We ran DFT-PBEsol on ordered Ba₀.₇₅Ca₀.₂₅Se in No. 123 and found that its bulk modulus is 42 GPa.